Computed values

ErTmO2(CN2) [P3m1] by r2SCAN -> m* of holes parallel to the (001) plane 2.6 m₀, hole effective mass along [001] 3.8 m₀